Simulation summary

We ran r2SCAN meta-GGA on substitutional Zr on the Ti site at the C49-TiSi2(010)/Si(001) interface (0.84×10¹⁴/cm²) (remark: the contact is strongly strained; an idealized interface; this method failed its lab check) and found that its interface segregation energy relative to bulk C49-TiSi2 is -0.51 eV. We ran r2SCAN meta-GGA on Pt_Ti substitutional defect at the interface between Ti5Si3(0001) and Si(111) (0.49×10¹⁴/cm²) (remark: another sort of site lies lower; the contact is strongly strained; an idealized interface; this method failed its lab check) and found that its segregation energy from bulk Ti5Si3 is -0.92 eV. When Al in place of Si at the interface of NiSi(100) on Si(111) (1.3×10¹⁴ per cm²) is calculated with r2SCAN meta-GGA (remark: the contact is strongly strained; the reference site may not be converged; an idealized interface; this method failed its lab check), the impurity energy at the interface relative to the Si interior is -1.54 eV, the segregation energy from bulk NiSi is -0.41 eV and the partitioning energy (bulk NiSi minus bulk Si) is -1.13 eV. We ran r2SCAN meta-GGA on CoSi2(001)/Si(001) interface, sevenfold-coordinated structure, with Pd substituted for Co (0.84×10¹⁴/cm²) (remark: the contact is strongly strained; an idealized interface; this method failed its lab check) and found that its segregation energy from bulk CoSi2 is -0.60 eV. We ran HSE06 hybrid DFT on substitutional Ga on the Si site at the type-A NiSi2/Si(111) interface (1.95×10¹⁴/cm²) (remark: an idealized interface; the same calculation in r2SCAN failed its lab check) and found that its impurity energy at the interface relative to the Si interior is -0.92 eV, its segregation energy from bulk NiSi2 is 0.50 eV, its partitioning energy (bulk NiSi2 minus bulk Si) is -1.42 eV and its n-type SBH modulation by the interfacial dopant, relative to the undoped contact is 0.10 eV. We ran r2SCAN meta-GGA on Sn substituting for Ge at the NiGe(212)/Ge(001) interface (1.55×10¹⁴/cm²) (remark: the contact is strongly strained; an idealized interface; this method failed its lab check) and found that its impurity energy at the interface relative to the Ge interior is -0.41 eV, its segregation energy from bulk NiGe is -0.44 eV and its partitioning energy (bulk NiGe minus bulk Ge) is 0.03 eV.